{"formula": "Er2O2Se", "sg": "P-3m1, No. 164", "xc": "r²SCAN", "cell volume V [Å³]": 83.30, "number of formula units Z": 1, "volume per atom [Å³]": 16.66}
{"formula": "CeMg2Ag4", "sg": "I4/mmm, No. 139", "xc": "r²SCAN", "cell volume V (14 atoms) [Å³]": 287.7}
{"formula": "AgHgGaSe3", "sg": "C2221, No. 20", "xc": "r²SCAN", "cell volume V [Å³]": 623.8, "number of atoms in the cell": 24}
{"formula": "zircon-type LuVO4", "xc": "BEEF-vdW", "cell volume V [Å³]": 319.4, "number of formula units Z": 4, "volume per atom [Å³]": 13.31}
{"formula": "VTi2S2Se4", "sg": "C2/m, No. 12", "xc": "PBE+D3(BJ)", "cell volume V [Å³]": 342.7, "number of formula units Z": 2}
{"formula": "TiCoGe", "sg": "P63mc, No. 186", "xc": "TM", "cell volume V [Å³]": 81.28, "number of atoms in the cell": 6, "volume per atom [Å³]": 13.55}
{"formula": "Lu2Ir2Ge", "sg": "Immm, No. 71", "xc": "r2SCAN+rVV10", "cell volume V [Å³]": 189.0, "number of formula units Z": 2}
{"formula": "U2NBiTe2", "sg": "P-4m2, No. 115", "xc": "GGA-PBEsol", "cell volume V (Z = 1) [Å³]": 142.5}
{"formula": "Cu5AuTa2Se8", "sg": "P-42m, No. 111", "xc": "r2SCAN+rVV10", "cell volume V [Å³]": 365.6, "number of formula units Z": 1, "volume per atom [Å³]": 22.85}
{"formula": "ferroelectric LiTaO3", "xc": "AM05", "cell volume V (hexagonal axes, Z = 6) [Å³]": 318.9}
{"formula": "RbTiVBr6", "sg": "C2/c, No. 15", "xc": "r2SCAN+U+rVV10", "cell volume V [Å³]": 1197, "number of formula units Z": 4}
{"formula": "CsLi2Sb", "sg": "Fm-3m, No. 225", "xc": "GGA-PBEsol", "cell volume V (Z = 4) [Å³]": 433.3}